monoclinic Ge3Se2S (001) surface (space group C2/m, monoclinic), half a layer of Ge termination above SeS2 and, on the other side, half a layer of Ge termination above Ge; r2SCAN meta-GGA; mean tensile surface stress averaged over directions: 0.2 N/m